Compound, Space group, Functional, Result
orthorhombic In2 Mo1 O8 Sn1, Cmmm, DFT-r2SCAN, hole mass along the a-axis 1.7 m₀; hole effective mass along c 2.2 m₀; hole effective mass along b 2.2 m₀
trigonal Cl4 I3 Nb3 Se1, P3m1, r²SCAN+rVV10, effective mass of holes in the a–b plane 7.0 m₀; hole effective mass along c 13 m₀
Na2Ti(PO4)2, P-3, DFT-r2SCAN, effective mass of holes in the a–b plane 7.7 m₀; hole effective mass along c 4.7 m₀
monoclinic Li2SeO4·H2O, P2_1, DFT-r2SCAN, hole effective mass along a direction 5° from [101] 13 m₀; hole effective mass along b 26 m₀
RbKMg2Sb2, P4mm, r²SCAN+rVV10, effective mass of holes in the a–b plane 0.42 m₀; hole effective mass along c 12 m₀
Ac2AuP2O, C2/m, DFT-r2SCAN, hole effective mass along b 0.16 m₀; m* of holes at 15° from the a-axis 0.55 m₀; hole eff. mass (15° from ab-plane normal) 3.6 m₀
tetragonal Fr2 O8 V3, P4bm, r²SCAN+U, effective mass of holes in the a–b plane 5.2 m₀
monoclinic Cl2 N2 Pb1, C2/m, r²SCAN+rVV10, hole mass along the a-axis 1.7 m₀; hole effective mass along b 1.8 m₀
orthorhombic Bi2 In1 K3, Ibam, r²SCAN+rVV10, hole effective mass along c 1.7 m₀; hole mass along the a-axis 3.1 m₀; hole effective mass along b 4.0 m₀
monoclinic Ge1 S6 Sn4, Cc, r²SCAN+rVV10, hole mass along the a-axis 0.83 m₀; hole effective mass along b 4.5 m₀; effective mass of holes along c* 5.0 m₀
tetragonal Ca2 Cl1 Fe1 O3, P4/nmm, r²SCAN+U, effective mass of holes in the a–b plane 0.92 m₀
triclinic Ag2 Cl8 K1 Os1, P-1, r²SCAN+rVV10, hole effective mass along a direction 6° from [110] 2.0 m₀; hole eff. mass (6° from ab-plane normal) 3.7 m₀; hole effective mass along a direction 9° from [1−10] 42 m₀
monoclinic As2 Hf1 O8 Sr1, C2/m, DFT-r2SCAN, hole effective mass along b 2.0 m₀; hole band mass in a direction inclined at 21° to [001] 9.6 m₀
NaCrSnS4, Pm, DFT-r2SCAN, hole effective mass along b 0.43 m₀; m* of holes at 2° from the a-axis 5.3 m₀; hole eff. mass (2° from ab-plane normal) 32 m₀
BaAlSiH, P3m1, DFT-r2SCAN, effective mass of holes in the a–b plane 0.67 m₀; hole effective mass along c 1.4 m₀
orthorhombic Ca1 Fe1 O1 Se1, Cmc2_1, DFT-r2SCAN, hole mass along the a-axis 11 m₀; hole effective mass along b 45 m₀
trigonal Br6 Np1 Rb1 Tl1, P-31c, r²SCAN+rVV10, effective mass of holes in the a–b plane 15 m₀; hole effective mass along c 2.5 m₀
monoclinic Br5 Fe1 K1 Li1, C2/c, r²SCAN+U+rVV10, hole effective mass along a direction 9° from [101] 2.2 m₀; hole effective mass along a direction 7° from [10−1] 11 m₀; hole effective mass along b 18 m₀
YHAt2, P63/mmc, r²SCAN+rVV10, effective mass of holes in the a–b plane 1.0 m₀; hole effective mass along c 0.75 m₀
monoclinic Mg1 Na2 S6 Sn2, C2/m, DFT-r2SCAN, hole mass along the a-axis 0.47 m₀; hole effective mass along b 0.63 m₀; effective mass of holes along c* 9.5 m₀
hexagonal Br4 H2 Sc1 Y1, P-6m2, r²SCAN+rVV10, effective mass of holes in the a–b plane 2.1 m₀; hole effective mass along c 2.6 m₀
Bi4GeSe7, P-3m1, r²SCAN+rVV10, effective mass of holes in the a–b plane 0.28 m₀; hole effective mass along c 0.81 m₀
triclinic C22H36N4O8, P-1, r²SCAN+rVV10, hole band mass in a direction inclined at 6° to [001] 26 m₀
triclinic ordered Mg0.5Cd0.5S, P1, DFT-r2SCAN, m* of holes at 5° from the a-axis 0.49 m₀; hole effective mass along a direction 21° from [1−1−1] 4.3 m₀; hole effective mass along a direction 14° from [01−1] 36 m₀